DFT results

tetragonal NdBi₂O₄Cl (space group P4/mmm)
functional: PBEsol+SOC
remark: other calculations of this phase find no net moment
total spin moment: 2.85 μB per formula unit